First-principles data

| compound | space group | method | hole mass (along c) [m_e] | hole mass (along b) [m_e] | hole mass (along a) [m_e] |
|---|---|---|---|---|---|
| orthorhombic barium vanadium trisulfide | Cmc2₁ | r²SCAN | 3.0 | 5.5 | 15 |